Simulation summary

Q: What does rVV10 give for Fe8 Ge1 Si3 Zr2 in Amm2 (remark: another spin order may be lower)?
A: The magnetic moment per formula unit is 6.29 μB.

Q: What does r2SCAN give for VCoPd6 in P4/mmm?
A: The magnetic moment per formula unit is 0.00 μB.

Task: estimate the HSEsol result for Cd2 Cl3 I1 in P-3m1.
Answer: magnetic moment per formula unit 0.00 μB

Task: estimate the WC result for D03 triiron aluminide.
Answer: magnetic moment per formula unit 5.88 μB

Q: What does r2SCAN give for As4 Si1 Sn1 Zn2 in I-4?
A: The magnetic moment per formula unit is 0.00 μB.

Task: estimate the r2SCAN result for MgNiIrGa in F-43m.
Answer: magnetic moment per formula unit 0.31 μB

Task: estimate the r2SCAN result for the cobalt nickel hydride Co₉Ni₄H₃ in R-3m (remark: the magnetic order is undecided).
Answer: magnetic moment per formula unit 17.54 μB

Task: estimate the r2SCAN result for Mn2Pd9As in P4/mmm.
Answer: magnetic moment per formula unit 9.90 μB

Task: estimate the r2SCAN result for ThC (thorium(IV) carbide) in C2/m (remark: the magnetic order is undecided).
Answer: magnetic moment per formula unit 0.31 μB

Q: What does AM05 give for perovskite potassium trifluorocuprate(II) in I4/mcm (remark: in its own antiferromagnetic order)?
A: The magnetic moment per formula unit is 0.00 μB.

Q: What does r2SCAN give for As1 La1 O1 Rh1 in P4/nmm (remark: the magnetic order is undecided)?
A: The magnetic moment per formula unit is 0.29 μB.

Task: estimate the r2SCAN result for Ti₃Ni₂Pd intermetallic in P4/mmm.
Answer: magnetic moment per formula unit 0.00 μB